First-principles data

Formula  Symmetry  Method  Result
Ru3Ta2Ti  P4/mmm, no. 123  r2SCAN  elastic modulus c11 406 GPa; elastic modulus c12 158 GPa; elastic modulus c13 205 GPa; elastic modulus c33 337 GPa; elastic modulus c44 88.0 GPa; elastic modulus c66 88.2 GPa
GaRuCoY2  Imm2, no. 44  r2SCAN  elastic modulus c44 21.6 GPa; elastic modulus c55 48.2 GPa; elastic modulus c66 31.8 GPa
CaY2CuAu2In3  Amm2  r2SCAN  elastic modulus c11 98.0 GPa; elastic modulus c12 62.9 GPa; elastic modulus c13 62.5 GPa; elastic modulus c22 137 GPa; elastic modulus c23 49.5 GPa; elastic modulus c33 134 GPa
Ta3S5  P1  r2SCAN  elastic modulus c24 14.1 GPa; elastic modulus c25 6.9 GPa; elastic modulus c26 -13.8 GPa; elastic modulus c34 8.0 GPa; elastic modulus c35 25.2 GPa; elastic modulus c36 -2.2 GPa
Hg2Sr  Imma, no. 74  r2SCAN  elastic modulus c11 74.1 GPa; elastic modulus c12 19.5 GPa; elastic modulus c13 37.3 GPa; elastic modulus c22 34.3 GPa; elastic modulus c23 15.0 GPa; elastic modulus c33 60.4 GPa
Sr2CoP2O8  P2_1/c, no. 14  r²SCAN+U  elastic modulus c46 7.5 GPa
InZr6Sc  P4/mmm, no. 123  r2SCAN  elastic modulus c11 125 GPa; elastic modulus c12 74.9 GPa; elastic modulus c13 69.5 GPa; elastic modulus c33 133 GPa; elastic modulus c44 56.7 GPa; elastic modulus c66 60.0 GPa
Al3GaNiY  Cmcm, no. 63  r2SCAN  elastic modulus c11 187 GPa; elastic modulus c12 38.4 GPa; elastic modulus c13 72.4 GPa; elastic modulus c22 203 GPa; elastic modulus c23 64.8 GPa; elastic modulus c33 147 GPa
Al3Ta4Zr2C3  C2/c, no. 15  r2SCAN  elastic modulus c44 117 GPa; elastic modulus c55 117 GPa; elastic modulus c66 123 GPa; elastic modulus c15 0.5 GPa; elastic modulus c25 0.3 GPa; elastic modulus c35 1.2 GPa
Ag2PtPd6  C2/m, no. 12  r2SCAN  elastic modulus c46 -1.1 GPa
C8H7BF3K  Pca21  r²SCAN+rVV10  elastic modulus c44 2.8 GPa; elastic modulus c55 5.6 GPa; elastic modulus c66 4.1 GPa
Mn2Cr3V3  Pmmm, no. 47  r2SCAN  elastic modulus c11 224 GPa; elastic modulus c12 73.7 GPa; elastic modulus c13 24.1 GPa; elastic modulus c22 223 GPa; elastic modulus c23 24.4 GPa; elastic modulus c33 236 GPa